Calculated properties

## I4/mmm KAgO(110) covered by Pmc21 AlInN2(110) [wurtzite (10-10)]
r2SCAN+rVV10 results
W_sep: 0.982 J/m2
shortest interfacial contact distance: 1.87 Å
interface dipole: 3.58 eV

## P63mc MgTe(11-20) on P42/nmc ZrO2(001)
r2SCAN+rVV10 results
W_sep: 0.796 J/m2
shortest interfacial contact distance: 1.95 Å
interface dipole: 0.298 eV

## Fm-3m ThN(100) on P6/mmm TaB2(0001)
r2SCAN+rVV10 results
W_sep: 3.40 J/m2
shortest interfacial contact distance: 2.74 Å
contact potential difference: -3.96 eV

## Pnna GeAsSe(001) covered by Pm-3m AuZn(100)
r2SCAN+rVV10 results
remark: this method failed a lab check: work of separation
W_sep: 0.753 J/m2

## R3m BaTiO3(11-20) covered by Fm-3m Al(110)
r2SCAN+rVV10 results
remark: this method failed a lab check: work of separation
W_sep: 1.64 J/m2

## F-43m SiC(110) covered by Fm-3m NaCl(110), coincidence cell 2
r2SCAN+rVV10 results
W_sep: 0.689 J/m2
shortest interfacial contact distance: 2.35 Å
interface dipole: -2.08 eV

## P63/mmc C(0001) covered by P-3m1 Sc2C(0001)
r2SCAN+rVV10 results
W_sep: 1.65 J/m2
shortest interfacial contact distance: 2.34 Å
contact potential difference: -0.132 eV

## P4/mmm Ba2Nb5O9(001) covered by Pm-3m Ti3InN(100)
r2SCAN+rVV10 results
W_sep: 3.53 J/m2
shortest interfacial contact distance: 2.00 Å
contact potential difference: 0.550 eV

## TiN(001) deposited on CeO2(110) (fluorite type)
r2SCAN+rVV10 results
remark: this method failed a lab check: a work of adhesion's change between two substrates
W_sep: 1.97 J/m2
min(W_sep, 2γ_metal): 1.97 J/m2
Young's contact angle: 84 degrees

## Cmcm ZrSi(010) covered by I-4 Ni3P(100), coincidence cell 2
r2SCAN+rVV10 results
W_sep: 3.54 J/m2
shortest interfacial contact distance: 2.23 Å
contact potential difference: 0.242 eV

## P63mc AlN(11-20) covered by P21/m HfSe3(001)
r2SCAN+rVV10 results
W_sep: 0.39 J/m2
shortest interfacial contact distance: 2.88 Å
interface dipole: -0.66 eV

## Re(0001) on ZrO2(001) (tetragonal zirconia structure)
r2SCAN+rVV10 results
remark: this method failed a lab check: a work of adhesion's change between two substrates
W_sep: 1.52 J/m2
min(W_sep, 2γ_metal): 1.52 J/m2
Young's contact angle: 122 degrees

## Fm-3m Cs2TeCl6(111) covered by R-3m SnSb2Te4(0001)
r2SCAN+rVV10 results
W_sep: 0.20 J/m2
shortest interfacial contact distance: 3.79 Å
interface dipole: 0.25 eV

## P4/mmm NbRu(110) on Cc Cu2GeSe3(010)
r2SCAN+rVV10 results
remark: this method failed a lab check: work of separation
W_sep: 2.88 J/m2

## R-3m Sr2NBr(10-14) on F-43m GaSb(110)
r2SCAN+rVV10 results
W_sep: 0.61 J/m2
shortest interfacial contact distance: 1.86 Å
interface dipole: -1.63 eV

## Fm-3m TaN(100) on Pnma NiSi(111)
r2SCAN+rVV10 results
W_sep: 2.83 J/m2
shortest interfacial contact distance: 1.94 Å

## CuPd(110) deposited on TaN-terminated TaN(10−11) (tungsten carbide structure)
r2SCAN+rVV10 results
W_sep: 3.20 J/m2
min(W_sep, 2γ_metal): 3.20 J/m2
Young's contact angle: 50.0 degrees
interlayer distance at the interface: 2.12 Å

## Fm-3m HfO2(111) covered by Fm-3m KCl(100)
r2SCAN+rVV10 results
W_sep: 0.350 J/m2
shortest interfacial contact distance: 2.64 Å
interface dipole: -1.27 eV

## Cu3Au(111) deposited on Mo5Si3(101) (W5Si3 type)
r2SCAN+rVV10 results
W_sep: 3.31 J/m2
min(W_sep, 2γ_metal): 3.26 J/m2
Young's contact angle: 0 degrees
interlayer distance at the interface: 1.51 Å

## R-3c TeO3(01-12) on R-3c Al2O3(01-12)
r2SCAN+rVV10 results
W_sep: 2.05 J/m2
shortest interfacial contact distance: 1.71 Å
interface dipole: 3.00 eV

## C2/m Y2Si2O7(010) covered by P-3m1 CaMg2N2(0001)
r2SCAN+rVV10 results
W_sep: 1.30 J/m2
shortest interfacial contact distance: 2.02 Å
interface dipole: 0.337 eV

## P4/mbm Ta3B2(100) covered by Pm-3m PrHg(110)
r2SCAN+rVV10 results
W_sep: 3.20 J/m2
shortest interfacial contact distance: 2.75 Å
contact potential difference: -0.875 eV

## P42/mnm FeF2(101) on C2/c CaAl4O7(100)
r2SCAN+rVV10 results
W_sep: 1.31 J/m2
shortest interfacial contact distance: 1.81 Å
interface dipole: 1.36 eV

## Fm-3m Al(111) covered by Fm-3m Pt(111)
r2SCAN+rVV10 results
W_sep: 5.51 J/m2
shortest interfacial contact distance: 2.52 Å
contact potential difference: 1.71 eV